| crystal | space group | case | method | remark | surface ionisation potential from a semi-local functional [eV] | surface semi-local DFT electron affinity (EA) [eV] |
|---|---|---|---|---|---|---|
| CsSi | I41/acd | (112) surface | r2SCAN+rVV10 | - | 2.10 | 0.76 |
| O<sub>6</sub>ScY<sub>3</sub>(111) surface | No. 206 | against: InP | DFT-r2SCAN | - | 6.18 | 1.85 |
| F<sub>4</sub>OZn<sub>3</sub>(001) surface | No. 115 | - | r2SCAN+rVV10 | - | 8.14 | 5.19 |
| Al<sub>2</sub>LuS<sub>2</sub>Te<sub>2</sub>(0001) surface | No. 166 | - | r2SCAN+rVV10 | about 2.3 eV less on a face of like energy | 7.38 | 5.57 |